compound & space group & system & method & remark & result \\
\hline
rhombohedral dysprosium oxide fluoride & - & hole transport & r²SCAN with spin–orbit coupling & - & Seebeck coefficient S at T = 600 K and doping concentration 1e+18 cm⁻³ 780 uV/K; Seebeck coefficient S at T = 600 K and doping concentration 1e+19 cm⁻³ 581 uV/K; Seebeck coefficient S at T = 600 K and doping concentration 1e+20 cm⁻³ 383 uV/K; Seebeck coefficient S at T = 600 K and doping concentration 1e+21 cm⁻³ 185 uV/K \\
monoclinic In(TeO3)F & P21/c & hole transport & r²SCAN with spin–orbit coupling & - & Seebeck coefficient S at T = 600 K and doping concentration 1e+18 cm⁻³ 772 uV/K; Seebeck coefficient S at T = 600 K and doping concentration 1e+19 cm⁻³ 574 uV/K; Seebeck coefficient S at T = 600 K and doping concentration 1e+20 cm⁻³ 376 uV/K; Seebeck coefficient S at T = 600 K and doping concentration 1e+21 cm⁻³ 188 uV/K \\
monoclinic Ba2Sr3CaMg2Si4O16 & Pm & electrons in the conduction band & HSE06 with spin–orbit coupling & - & Seebeck coefficient S at T = 600 K and doping concentration 1e+18 cm⁻³ -472 uV/K; Seebeck coefficient S at T = 600 K and doping concentration 1e+19 cm⁻³ -278 uV/K; Seebeck coefficient S at T = 600 K and doping concentration 1e+20 cm⁻³ -114 uV/K \\
tetragonal Ag3InGa2Se6 & I-4 & hole transport & HSE06 with spin–orbit coupling & - & Seebeck coefficient S at T = 600 K and doping concentration 1e+18 cm⁻³ 574 uV/K; Seebeck coefficient S at T = 600 K and doping concentration 1e+19 cm⁻³ 379 uV/K; Seebeck coefficient S at T = 600 K and doping concentration 1e+20 cm⁻³ 203 uV/K; Seebeck coefficient S at T = 600 K and doping concentration 1e+21 cm⁻³ 80 uV/K \\
cubic MgCd3O4 & P-43m & electrons in the conduction band & HSE06 with spin–orbit coupling & - & Seebeck coefficient S at T = 600 K and doping concentration 1e+18 cm⁻³ -403 uV/K; Seebeck coefficient S at T = 600 K and doping concentration 1e+19 cm⁻³ -213 uV/K; Seebeck coefficient S at T = 600 K and doping concentration 1e+20 cm⁻³ -72 uV/K \\
GaGeO3 & P-31m & electrons & r²SCAN with spin–orbit coupling & - & Seebeck coefficient S at T = 600 K and doping concentration 1e+18 cm⁻³ -429 uV/K; Seebeck coefficient S at T = 600 K and doping concentration 1e+19 cm⁻³ -237 uV/K; Seebeck coefficient S at T = 600 K and doping concentration 1e+20 cm⁻³ -84 uV/K \\
Na2S2O8 & P-1 & electrons & r²SCAN with spin–orbit coupling & The electrons are so heavy that they may hop rather than move in bands, which the calculation assumes & Seebeck coefficient S at T = 600 K and doping concentration 1e+18 cm⁻³ -800 uV/K; Seebeck coefficient S at T = 600 K and doping concentration 1e+19 cm⁻³ -602 uV/K; Seebeck coefficient S at T = 600 K and doping concentration 1e+20 cm⁻³ -403 uV/K; Seebeck coefficient S at T = 600 K and doping concentration 1e+21 cm⁻³ -199 uV/K \\
cinnabar-type mercuric selenide & - & electrons in the conduction band & r²SCAN with spin–orbit coupling & The undoped crystal's own electrons and holes change the coefficient by 10 μV/K or more up to 10¹⁸ per cm³ at 900 K, and the second set's often at heavier doping and lower temperature too. Those values hang on the gap, and on giving electrons and holes the same relaxation time. r2SCAN usually makes a gap too narrow. HSE06 gives these bands a gap of 1.40 eV & Seebeck coefficient S at T = 600 K and doping concentration 1e+18 cm⁻³ -498 uV/K; Seebeck coefficient S at T = 600 K and doping concentration 1e+19 cm⁻³ -300 uV/K; Seebeck coefficient S at T = 600 K and doping concentration 1e+20 cm⁻³ -117 uV/K \\
rhombohedral B4C & R-3m & electrons & HSE06 with spin–orbit coupling & - & Seebeck coefficient S at T = 600 K and doping concentration 1e+18 cm⁻³ -744 uV/K; Seebeck coefficient S at T = 600 K and doping concentration 1e+19 cm⁻³ -546 uV/K; Seebeck coefficient S at T = 600 K and doping concentration 1e+20 cm⁻³ -348 uV/K; Seebeck coefficient S at T = 600 K and doping concentration 1e+21 cm⁻³ -161 uV/K \\
monoclinic niobium diphosphide & C2/m & electrons in the conduction band & HSE06 with spin–orbit coupling & - & Seebeck coefficient S at T = 600 K and doping concentration 1e+18 cm⁻³ 18 uV/K; Seebeck coefficient S at T = 600 K and doping concentration 1e+19 cm⁻³ 13 uV/K; Seebeck coefficient S at T = 600 K and doping concentration 1e+20 cm⁻³ -40 uV/K; Seebeck coefficient S at T = 600 K and doping concentration 1e+21 cm⁻³ -43 uV/K \\
Ag2CdI4 & I-42m & electrons & r²SCAN with spin–orbit coupling & - & Seebeck coefficient S at T = 600 K and doping concentration 1e+18 cm⁻³ -417 uV/K; Seebeck coefficient S at T = 600 K and doping concentration 1e+19 cm⁻³ -226 uV/K; Seebeck coefficient S at T = 600 K and doping concentration 1e+20 cm⁻³ -80 uV/K \\
hexagonal Ba2Zn2Bi2O & P63/mmc & electrons in the conduction band & r²SCAN with spin–orbit coupling & The undoped crystal's own electrons and holes change the coefficient by 10 μV/K or more up to 10¹⁸ per cm³ at 300 K, up to 10¹⁹ at 600 K and up to 10¹⁹ at 900 K, and the second set's often at heavier doping and lower temperature too. Those values hang on the gap, and on giving electrons and holes the same relaxation time. r2SCAN can close a real gap & Seebeck coefficient S at T = 600 K and doping concentration 1e+18 cm⁻³ -74 uV/K; Seebeck coefficient S at T = 600 K and doping concentration 1e+19 cm⁻³ -172 uV/K; Seebeck coefficient S at T = 600 K and doping concentration 1e+20 cm⁻³ -136 uV/K \\